DFT results

Mg2TeSe [I-42d], holes / r2SCAN + spin-orbit coupling / Seebeck coefficient at 300 K (doping 1e+18 per cm³) 556 μV/K / Seebeck coefficient at 300 K (doping 1e+19 per cm³) 363 μV/K / Seebeck coefficient at 300 K (doping 1e+20 per cm³) 200 μV/K / Seebeck coefficient at 300 K (doping 1e+21 per cm³) 85 μV/K
In2AlF9 [P321], p-type carriers / r2SCAN + spin-orbit coupling / Seebeck coefficient at 300 K (doping 1e+18 per cm³) 807 μV/K / Seebeck coefficient at 300 K (doping 1e+19 per cm³) 609 μV/K / Seebeck coefficient at 300 K (doping 1e+20 per cm³) 410 μV/K / Seebeck coefficient at 300 K (doping 1e+21 per cm³) 212 μV/K
anorthite (CaAl2Si2O8) [P-1], negative charge carriers (e⁻) / r2SCAN + spin-orbit coupling / Seebeck coefficient at 300 K (doping 1e+18 per cm³) -398 μV/K / Seebeck coefficient at 300 K (doping 1e+19 per cm³) -207 μV/K / Seebeck coefficient at 300 K (doping 1e+20 per cm³) -64 μV/K
stannite Cu2HgSiTe4, negative charge carriers (e⁻) / HSE06 + spin-orbit coupling / Seebeck coefficient at 300 K (doping 1e+18 per cm³) -352 μV/K / Seebeck coefficient at 300 K (doping 1e+19 per cm³) -168 μV/K / Seebeck coefficient at 300 K (doping 1e+20 per cm³) -51 μV/K
brizziite (NaSbO3), negative charge carriers (e⁻) / HSE06 + spin-orbit coupling / Seebeck coefficient at 300 K (doping 1e+18 per cm³) -379 μV/K / Seebeck coefficient at 300 K (doping 1e+19 per cm³) -191 μV/K / Seebeck coefficient at 300 K (doping 1e+20 per cm³) -58 μV/K
Sr2ZnWO6 [Fm-3m], electrons / HSE06 + spin-orbit coupling / Seebeck coefficient at 300 K (doping 1e+18 per cm³) -722 μV/K / Seebeck coefficient at 300 K (doping 1e+19 per cm³) -524 μV/K / Seebeck coefficient at 300 K (doping 1e+20 per cm³) -328 μV/K / Seebeck coefficient at 300 K (doping 1e+21 per cm³) -149 μV/K
Ba2ZnTeO6 [Fm-3m], p-type carriers / HSE06 + spin-orbit coupling / Seebeck coefficient at 300 K (doping 1e+18 per cm³) 739 μV/K / Seebeck coefficient at 300 K (doping 1e+19 per cm³) 540 μV/K / Seebeck coefficient at 300 K (doping 1e+20 per cm³) 344 μV/K / Seebeck coefficient at 300 K (doping 1e+21 per cm³) 159 μV/K
BiInTe2 [R3m], p-type carriers / HSE06 + spin-orbit coupling / Seebeck coefficient at 300 K (doping 1e+18 per cm³) 15 μV/K / Seebeck coefficient at 300 K (doping 1e+19 per cm³) 33 μV/K / Seebeck coefficient at 300 K (doping 1e+20 per cm³) 69 μV/K / Seebeck coefficient at 300 K (doping 1e+21 per cm³) 31 μV/K
Ag2SeO4 [Fddd], negative charge carriers (e⁻) / r2SCAN + spin-orbit coupling (remark: The undoped crystal's own electrons and holes change the coefficient by 10 μV/K or more up to 10¹⁸ per cm³ at 900 K, and the second set's often at heavier doping and lower temperature too. Those values hang on the gap, and on giving electrons and holes the same relaxation time. r2SCAN usually makes a gap too narrow. HSE06 gives these bands a gap of 2.16 eV) / Seebeck coefficient at 300 K (doping 1e+18 per cm³) -364 μV/K / Seebeck coefficient at 300 K (doping 1e+19 per cm³) -178 μV/K / Seebeck coefficient at 300 K (doping 1e+20 per cm³) -52 μV/K
LaBi5O9 [Cm], holes / r2SCAN + spin-orbit coupling / Seebeck coefficient at 300 K (doping 1e+18 per cm³) 699 μV/K / Seebeck coefficient at 300 K (doping 1e+19 per cm³) 501 μV/K / Seebeck coefficient at 300 K (doping 1e+20 per cm³) 300 μV/K / Seebeck coefficient at 300 K (doping 1e+21 per cm³) 84 μV/K
ErHCl [R-3m], holes / hybrid DFT (HSE06) / Seebeck coefficient at 300 K (doping 1e+18 per cm³) -22 μV/K / Seebeck coefficient at 300 K (doping 1e+19 per cm³) -22 μV/K / Seebeck coefficient at 300 K (doping 1e+20 per cm³) -20 μV/K / Seebeck coefficient at 300 K (doping 1e+21 per cm³) 6 μV/K
BaSrTe4 [P4/nbm], negative charge carriers (e⁻) / r2SCAN + spin-orbit coupling (remark: The undoped crystal's own electrons and holes change the coefficient by 10 μV/K or more up to 10¹⁸ per cm³ at 600 K and up to 10¹⁹ at 900 K, and the second set's often at heavier doping and lower temperature too. Those values hang on the gap, and on giving electrons and holes the same relaxation time. r2SCAN usually makes a gap too narrow. HSE06 gives these bands a gap of 0.94 eV) / Seebeck coefficient at 300 K (doping 1e+18 per cm³) -591 μV/K / Seebeck coefficient at 300 K (doping 1e+19 per cm³) -394 μV/K / Seebeck coefficient at 300 K (doping 1e+20 per cm³) -210 μV/K / Seebeck coefficient at 300 K (doping 1e+21 per cm³) -86 μV/K
Cu2GaBS4 [I-4], p-type carriers / HSE06 + spin-orbit coupling / Seebeck coefficient at 300 K (doping 1e+18 per cm³) 597 μV/K / Seebeck coefficient at 300 K (doping 1e+19 per cm³) 401 μV/K / Seebeck coefficient at 300 K (doping 1e+20 per cm³) 222 μV/K / Seebeck coefficient at 300 K (doping 1e+21 per cm³) 98 μV/K
AgZnAlF6 [P-31c], p-type carriers / r2SCAN + spin-orbit coupling (remark: The holes are so heavy that they may hop rather than move in bands, which the calculation assumes) / Seebeck coefficient at 300 K (doping 1e+18 per cm³) 812 μV/K / Seebeck coefficient at 300 K (doping 1e+19 per cm³) 614 μV/K / Seebeck coefficient at 300 K (doping 1e+20 per cm³) 415 μV/K / Seebeck coefficient at 300 K (doping 1e+21 per cm³) 215 μV/K
Ca4SnS5 [I4], p-type carriers / r2SCAN + spin-orbit coupling / Seebeck coefficient at 300 K (doping 1e+18 per cm³) 613 μV/K / Seebeck coefficient at 300 K (doping 1e+19 per cm³) 414 μV/K / Seebeck coefficient at 300 K (doping 1e+20 per cm³) 215 μV/K / Seebeck coefficient at 300 K (doping 1e+21 per cm³) 23 μV/K
Sc3IrC4 [Immm], p-type carriers / r2SCAN + spin-orbit coupling (remark: The undoped crystal's own electrons and holes change the coefficient by 10 μV/K or more up to 10²¹ per cm³ at 300 K, up to 10²¹ at 600 K and up to 10²¹ at 900 K, and the second set's often at heavier doping and lower temperature too. Those values hang on the overlap, and on giving electrons and holes the same relaxation time. r2SCAN can close a real gap) / Seebeck coefficient at 300 K (doping 1e+18 per cm³) 8 μV/K / Seebeck coefficient at 300 K (doping 1e+19 per cm³) 8 μV/K / Seebeck coefficient at 300 K (doping 1e+20 per cm³) 8 μV/K / Seebeck coefficient at 300 K (doping 1e+21 per cm³) 7 μV/K
SrCaGe [Pnma], negative charge carriers (e⁻) / r2SCAN + spin-orbit coupling (remark: The undoped crystal's own electrons and holes change the coefficient by 10 μV/K or more up to 10¹⁸ per cm³ at 900 K, and the second set's often at heavier doping and lower temperature too. Those values hang on the gap, and on giving electrons and holes the same relaxation time. r2SCAN usually makes a gap too narrow) / Seebeck coefficient at 300 K (doping 1e+18 per cm³) -369 μV/K / Seebeck coefficient at 300 K (doping 1e+19 per cm³) -181 μV/K / Seebeck coefficient at 300 K (doping 1e+20 per cm³) -54 μV/K / Seebeck coefficient at 300 K (doping 1e+21 per cm³) -44 μV/K
CuAu-I ordered InGaAs2 [P-4m2], holes / HSE06 + spin-orbit coupling / Seebeck coefficient at 300 K (doping 1e+18 per cm³) 369 μV/K / Seebeck coefficient at 300 K (doping 1e+19 per cm³) 213 μV/K / Seebeck coefficient at 300 K (doping 1e+20 per cm³) 97 μV/K / Seebeck coefficient at 300 K (doping 1e+21 per cm³) 35 μV/K
ZnInGaTe2Se2 [P1], negative charge carriers (e⁻) / HSE06 + spin-orbit coupling / Seebeck coefficient at 300 K (doping 1e+18 per cm³) -264 μV/K / Seebeck coefficient at 300 K (doping 1e+19 per cm³) -100 μV/K / Seebeck coefficient at 300 K (doping 1e+20 per cm³) -57 μV/K
Ba2GaGeN [P2_1/m], negative charge carriers (e⁻) / HSE06 + spin-orbit coupling / Seebeck coefficient at 300 K (doping 1e+18 per cm³) -482 μV/K / Seebeck coefficient at 300 K (doping 1e+19 per cm³) -288 μV/K / Seebeck coefficient at 300 K (doping 1e+20 per cm³) -114 μV/K / Seebeck coefficient at 300 K (doping 1e+21 per cm³) -27 μV/K